First-principles data

Li5SbO5 in C2/m, start: HSE06
functional: G₀W₀@HSE06 (with r2SCAN's spin-orbit coupling added)
minimum direct G0W0 band gap with spin-orbit coupling (HSE06 starting point): 6.91 eV
smallest vertical gap relative to the band gap Eg, both from HSE06-based G₀W₀ with spin-orbit effects included: 0.38 eV